First-principles data

Calculations on CoCuTi (space group Cmcm, no. 63) with r2SCAN yield a distance between nearest copper atoms of 2.36 angstrom, a nearest-neighbour bond length d(Co–Cu) of 2.47 angstrom and a nearest-neighbour bond length d(Ti–Co) of 2.47 angstrom.

With r2SCAN, we obtain for Ca3Ag3Al8 (space group Immm) a reflectance (λ = 450 nm) of 61 %, a reflectance (λ = 550 nm) of 60 %, a reflectance (λ = 633 nm) of 60 % and a reflectance (λ = 650 nm) of 60 %.

With PBEsol, we obtain for Mo3Cu (space group Pm-3n) a heat of formation of 0.13 eV/atom.

Calculations on amorphous Sn42Si24Zr20In14 oxide with r²SCAN+rVV10 (remark: a learned potential made the glass) yield a density ρ of 5.43 g/cm³.

With SCAN+rVV10, we obtain for N3V2Zr (space group R32, no. 155) a computed band gap of 0.00 eV.

Calculations on CoRu3Sb9Te3(10-11) (space group R-3, no. 148) (spin-paired calculation) with r2SCAN (remark: may be polar) yield a γ_surf of 0.78 J m⁻².

With r²SCAN+rVV10 with HSE06 band edges, we obtain for Se vacancy in In2Se3 (space group Cc) (site 4a at 0.12 0.42 0.35, in the growth that favours it most) a formation energy with the Fermi level at midgap of 0.55 eV.

Calculations on MnZn13 (space group C2/m) with PBEsol yield a density of electronic states g(E) within roughly 0.4 eV on either side of the Fermi level of 0.293 states/eV per atom, a spin polarization near the Fermi level of -13.34 % and a highest spin magnetic moment among all atomic sites of 1.396 μ_B.

Calculations on TbCuGe (space group P63mc) with r2SCAN yield a N(E_F) of 0.22 per eV per atom.

Calculations on amorphous Si oxynitride with 40% N with r²SCAN+rVV10 (remark: a learned potential made the glass; this method failed its lab check; its conductivities tend to be low) yield a thermal conductivity at 600 K from Allen-Feldman theory of 1.44 W/m·K.

Calculations on Au2BiSr5 (space group I4/mcm, no. 140) with r2SCAN yield an average Bader volume per Sr atom of 25.3 Å³, an average Bader volume per Au atom of 44.5 Å³ and an average Bader volume per Bi atom of 65.4 Å³.

With r2SCAN, we obtain for zircon-type scandium arsenate (space group I4_1/amd, no. 141) an optical dielectric constant calculated with r2SCAN of 3.84.

Calculations on AlRhRuZr (space group F-43m, no. 216) with r2SCAN yield an occupation n_4d per Zr atom of 2.9, a band center ε_4d − E_F of occupied Zr states of -3.24 eV, an occupation n_4d per Ru atom of 7.5, a band center ε_4d − E_F of occupied Ru states of -2.52 eV, an occupation n_4d per Rh atom of 8.3 and a band center ε_4d − E_F of occupied Rh states of -3.33 eV.

Calculations on InIr6Ti5 (space group Cmmm, no. 65) with r2SCAN yield a principal EFG component V_zz at the In site of -6.09 ×10²¹ V/m², an asymmetry parameter η of the In EFG tensor of 0.55, a magnitude of the In quadrupole coupling constant of 114 MHz and a position of the highest-frequency peak in the indium NQR spectrum of 18.5 MHz.

Calculations on Ag2In3Sr (space group C2/m, no. 12) with r2SCAN yield a nearest-neighbour bond length d(Ag–In) of 2.74 angstrom and a nearest-neighbour bond length d(Sr–Ag) of 3.50 angstrom.

Calculations on N on O's site in Ruddlesden-Popper Sr2SnO4 (space group I4/mmm) (site 4c at 0 0.5 0) with r²SCAN with HSE06 band edges (remark: further charges may be stable) yield a PL FWHM (300 K, electron capture, initial charge 0) of 0.67 eV.

With r2SCAN, we obtain for Sr3CaAu (space group Cm) a total spin magnetization with SOC of 0.05 μB per formula unit.

Calculations on Cr3Ir4Ru (space group Pmma, no. 51) with r2SCAN yield an orbital-resolved DOS at E_F for Cr 3d (eV⁻¹ per Cr atom) of 0.69, an orbital-resolved DOS at E_F for Ru 4d (eV⁻¹ per Ru atom) of 0.50 and an orbital-resolved DOS at E_F for Ir 5d (eV⁻¹ per Ir atom) of 0.50.

Calculations on AgScSe2 (space group P2_12_12_1, no. 19) with r2SCAN yield a principal EFG component V_zz at the Ag site of 6.95 ×10²¹ V/m², an asymmetry parameter η of the Ag EFG tensor of 0.27, a principal EFG component V_zz at the Sc site of 0.95 ×10²¹ V/m², an asymmetry parameter η of the Sc EFG tensor of 0.29, a magnitude of the Sc quadrupole coupling constant of 5.04 MHz and a position of the highest-frequency peak in the scandium NQR spectrum of 1.07 MHz.

With r2SCAN, we obtain for IrMgNi (space group Imma, no. 74) (remark: the magnetic order is undecided) a net magnetization of 0.02 Bohr magnetons per atom.

Calculations on C16H10O10Zn2 (space group P-1, no. 2) with GW (G0W0@r²SCAN) yield a computed minimum direct band gap of 4.63 eV, a VBM quasiparticle weight Z of 0.79, a renormalisation factor Z at the conduction-band minimum of 0.80, a computed band gap with SOC of 4.63 eV and a computed minimum vertical band gap in the presence of SOC of 4.63 eV.

With AM05, we obtain for half-Heusler BiCoZr a mean atomic volume of 19.3 Å3/atom.

Calculations on dysprosium tantalate (DyTaO4) (space group P2/c, no. 13) with r2SCAN yield an rms atomic displacement of dysprosium per Cartesian direction at 0 K of 0.029 angstrom, an rms atomic displacement of tantalum per Cartesian direction at 0 K of 0.026 angstrom and an rms atomic displacement of oxygen per Cartesian direction at 0 K of 0.054 angstrom.

Calculations on Cmcm Nb2B3(010) on R-3 BaSnF6(11-20) with r²SCAN+rVV10 yield a shortest nearest-neighbor distance across the interface of 1.99 angstrom and an interfacial dipole energy of -0.121 eV.

With r2SCAN, we obtain for Al4FeRh3 (space group Im-3m, no. 229) a mean atomic volume of 12.8 Å3/atom.

With r2SCAN, we obtain for MoRu3Sc2 (space group Cmmm, no. 65) a plasma frequency ω_p of 4.37 eV, an rms Fermi velocity ⟨v_F²⟩^(1/2) of 5.60 ×10⁵ m/s, a resistivity–mean free path product (ρλ) of 15.3 ×10⁻¹⁶ Ω m², a minimum unscreened plasma frequency of 3.20 eV, a largest principal plasma frequency of 5.10 eV and a figure of merit ρλ along the optimal transport axis of 11.1 ×10⁻¹⁶ Ω m².

Calculations on B2C2Pr (space group P4/mbm, no. 127) with r2SCAN yield a ρλ along the worst axis of 16.2 ×10⁻¹⁶ Ω m².

With r2SCAN, we obtain for BMoNdO6 (space group P2_1/c, no. 14) a magnitude of the B quadrupole coupling constant of 2.69 MHz and a position of the highest-frequency peak in the boron NQR spectrum of 1.40 MHz.

With r2SCAN, we obtain for niobium dioxide (NbO2) (space group P2_1/c, no. 14) an electronic part of the relative permittivity (ε_el) of 13.7, a phonon contribution to the static permittivity of 22.2, a refractive index n of 3.70, a birefringence Δn of 1.276, a normal-incidence reflectivity from ε_∞ of 0.330 and an electronic part of the polarisability (α_el) of 7.00 Å³ per formula unit. In experiments on NbO2 (low-temperature tetragonal, I41/a), the electronic permittivity is 7.4 (along c, 298 K, IR reflectance oscillator fit).

With r2SCAN, we obtain for Cu4ScTi (space group P4/mmm, no. 123) a principal EFG component V_zz at the Sc site of 0.62 ×10²¹ V/m², an asymmetry parameter η of the Sc EFG tensor of 0.00, a magnitude of the Sc quadrupole coupling constant of 3.30 MHz, a position of the highest-frequency peak in the scandium NQR spectrum of 0.708 MHz, a principal EFG component V_zz at the Ti site of 1.71 ×10²¹ V/m² and an asymmetry parameter η of the Ti EFG tensor of 0.00.

Calculations on PbSSeSn (space group C2/m, no. 12) with MACE-MPA-0 (machine-learned potential) yield a bulk modulus B_0 of 48 GPa.

With Boltzmann equation in r²SCAN, we obtain for NaGe2N3 (space group Cmc21) a relative coherence contribution to the lattice thermal conductivity at 300 K (BTE, r2SCAN) of 0.98 %, a κ_L anisotropy (max/min) at 300 K from the r²SCAN phonon BTE of 1.31, a lowest principal lattice thermal conductivity at 300 K from the phonon Boltzmann equation with r2SCAN force constants of 25.00 W/m·K, a ⟨Γ/ω⟩ (phonon BTE, r2SCAN, 300 K) of 0.72 % and an orientationally averaged κ_lat at 300 K from r2SCAN of 29.76 W/m·K.